Simulation summary

HISS+SOC gives Ba2LaNbO6 in R-3 (under biaxial strain of +1.6% in the (0001) plane, other dimensions fixed) a calculated bandgap energy of 5.27 eV.
r2SCAN predicts that Ca2Pd5Cu2Ag in P4/mbm has an average volume per atom of 17.0 Å^3/atom.
r2SCAN gives a pair made of a silicon vacancy and a hydrogen interstitial defect in sinoite (disilicon dinitride oxide) (remark: v_Si(-3) may not be converged; v_Si can rearrange into a lower defect) a binding energy of the complex ((V_Si–H_i)′′ from V_Si′′′ + H_i^•, positive if bound) of 4.16 eV.
PBEsol predicts that a (10-10) film of Ca3RhIn3Ge2 (roughly 13 angstroms thick, using the ordered phase's crystallographic axes, outermost calcium atoms replaced by barium) has a mean nearest-neighbor separation of 2.866 Å, a thickness d from the bottommost to the topmost atom of 12.26 Å and a distance from a substituent to the closest unsubstituted atom of the slab of 3.190 Å.